Simulation summary

At the DFT-r2SCAN level, antifluorite dipotassium telluride (+3% strain applied along the [001] axis) shows a lowest optical phonon at the zone centre (negative if imaginary) of 103.1 cm⁻¹.
According to PBEsol+D3, rhombohedral Ca4As2HI (space group R-3m, no. 166) has a lowest optical phonon at the zone centre (negative if imaginary) of 61.35 cm⁻¹.
According to DFT-PBEsol, tetragonal BeCdO2 (space group I-42d, no. 122) has a lowest optical phonon at the zone centre (negative if imaginary) of 118.7 cm⁻¹, a mean lattice thermal conductivity at 300 K of 8.944 W/(m K), a lattice thermal conductivity across the c axis at 300 K of 9.315 W/(m K), a lattice thermal conductivity along the c axis at 300 K of 8.201 W/(m K) and a mean lattice thermal conductivity at 300 K with a single isotope of each element of 9.152 W/(m K).
At the PET-OMat-S (machine-learned potential) level, Ti3Co (space group Immm) shows a lowest optical phonon at the zone centre (negative if imaginary) of 132.5 cm⁻¹.
According to DFT-PBEsol, tetragonal SrMgPd6 (space group P4/mmm, no. 123) has a lowest optical phonon at the zone centre (negative if imaginary) of 76.34 cm⁻¹, a resistivity from phonons at 300 K (in the basal plane) of 18.86 μΩ cm, a resistivity from phonons at 300 K (along c) of 17.73 μΩ cm, an electron-phonon coupling constant λ of 0.266 and an electrons' mean free path at 300 K of 10.22 nm.
At the DFT-PBEsol level, monoclinic MgGa2Se2Te2 (space group C2, no. 5) ((100) biaxial strain, ε = -1%) shows a lowest optical phonon at the zone centre (negative if imaginary) of 56.24 cm⁻¹, a mean electronic relative permittivity of 8.237 and a long-wavelength refractive index (mean over directions) of 2.870.
According to SevenNet-l3i5 (machine-learned potential), rhombohedral ZnGeIn4O8 (space group R3m, no. 160) has a lowest optical phonon at the zone centre (negative if imaginary) of 63.82 cm⁻¹.
At the DFT-HSE06 level, tetragonal CuAuSn (space group I4/mmm, no. 139) ((001) biaxial strain, ε = +0.5%) shows a lowest optical phonon at the zone centre (negative if imaginary) of 45.69 cm⁻¹.